Computed values

formula	space group	theory	on-site magnetic moment m_Ti [μ_B]
Ti2ZnAl	P4/mmm, tetragonal	r²SCAN	0.79